| Crystal | Symmetry | Case | Theory | Remark | Result | measured |
|---|---|---|---|---|---|---|
| cubic Sc6Tl2O | Fm-3m | - | r2SCAN | - | mass that the first step takes up as Mg 3.5 % | - |
| orthorhombic Li3CrO4 | P2_12_12_1 | - | r²SCAN+U | without LO-TO splitting | highest zone-center phonon 918 cm⁻¹ | - |
| PdAsO4 | Cm | - | PBEsol+U | - | highest polar longitudinal frequency 732 cm-1 | - |
| Na2TeI6 | P-31c | - | diffusion Monte Carlo on cohesion (with LDA's fixed nodes, against r²SCAN+rVV10) | - | correction by diffusion Monte Carlo to the cohesive energy -0.11 eV per atom | - |
| monoclinic Eu2YbNbO6 | P2_1/c | - | r2SCAN | - | quadrupole coupling size (Nb) 15.8 MHz; highest NQR line (Nb) 2.54 MHz | - |
| C5H12ClN | P21/c | - | r²SCAN+rVV10 | - | quadrupole coupling size (Cl) 8.26 MHz; highest NQR line (Cl) 4.15 MHz | - |
| monoclinic Bi4NiS7 | C2/m | - | r2SCAN | - | distance to the next valence band of its spin 0.14 eV | - |
| triclinic C17H17ClN2O | P-1 | - | r²SCAN+rVV10 shifted to the HSE06 gap | - | onset of direct absorption at 1 per μm 3.72 eV; calculated onset above band gap 0.06 eV; onset of direct absorption at 10 per μm 3.75 eV; direct absorption at 589 nm 0.00 per μm; efficiency of an ideal solar cell 0.5 μm thick by direct absorption 0.5 % | - |
| orthorhombic Co2HfCSi | Cmcm | - | HSE06 | - | density of states within about 0.4 eV of the Fermi level 0.526 states/eV per atom | - |
| tetragonal RbLaTe4 | P4/nbm | - | r²SCAN+rVV10 | - | quadrupole coupling size (La) 9.72 MHz; highest NQR line (La) 2.08 MHz; field gradient Vzz (Te) 73.7 ×10²¹ V/m²; field gradient's asymmetry (Te) 0.14 | - |
| trigonal Mg2Al2Se5 | P-3m1 | Tb_Mg center, at the chemical potential limit most favorable to the defect | r²SCAN+rVV10 with HSE06 band edges | further charges may be stable | formation energy with Fermi level in mid gap -0.23 eV | - |
| hexagonal Nd5Ge3C | P6_3/mcm | - | r2SCAN | - | plasma frequency 1.62 eV; rms Fermi velocity 1.61 ×10⁵ m/s; resistivity times mean free path 34.1 ×10⁻¹⁶ Ω m²; lowest plasma frequency 0.94 eV; highest plasma frequency 2.46 eV; resistivity times mean free path along best axis 15.2 ×10⁻¹⁶ Ω m² | - |
| monoclinic TlSeO3 | P2_1/c | - | r2SCAN | - | mean Bader charge (Tl) 1.28 e; mean Bader charge (Se) 2.06 e; mean Bader charge (O) -1.11 e | - |
| orthorhombic CaTiN2 | Pmmn | - | r2SCAN | - | distance to the next valence band 0.03 eV | - |
| tetragonal HfNi4Ga3 | P4/mmm | - | r2SCAN | - | mean Bader charge (Hf) 1.59 e; mean Bader charge (Ni) -0.52 e; mean Bader charge (Ga) 0.17 e | - |
| orthorhombic BaSrZnAs2 | Cmc2_1 | - | HSE06 | - | calculated band gap 1.14 eV | - |
| rhombohedral U2PS | R-3m | - | r2SCAN | - | colour CIELAB (L*) 63; colour CIELAB (a*) 6; colour CIELAB (b*) 3; colour CIELAB (C*) 7 | - |
| monoclinic Pb7CdTi12O32 (11-2) surface | Cm | - | r²SCAN+rVV10 | - | surface energy 0.67 J/m² | - |
| monoclinic Ba3Ga3N5 | C2/c | - | r²SCAN+rVV10 | - | density 6.07 g/cm³; energy above competing phases 12 meV/atom; cohesive energy 4.38 eV/atom | density = 6.004 g/cm³ (monoclinic, calculated from X-ray cell) |
| hexagonal Mg4P6N12Te | P6_3mc | - | r2SCAN | - | volume 14.2 Å³ per atom | - |
| tetragonal Ta4WMo | P4/mmm | - | PBEsol+DMFT | - | largest lasting moment of a d shell in the paramagnet 0.092 μB; largest instantaneous moment of a d shell 1.711 μB; mass enhancement of the quasiparticles 1.021 | - |
| orthorhombic GaAlTe2 | Pnma | - | r2SCAN | - | volume 30.4 Å³ per atom | - |
| orthorhombic Hf2Al3 (100) surface | Fdd2 | - | r2SCAN | on (100), next to Hf | barrier to splitting gaseous CH4 in r2SCAN 0.497 eV; barrier to splitting adsorbed CH4 in r2SCAN 0.79 eV; transition-state energy for splitting CH4 in r2SCAN 0.50 eV | - |
| ZrW2O8 | P213 | - | HSE06, corrected for spin-orbit coupling | - | formation energy -2.51 eV per atom | - |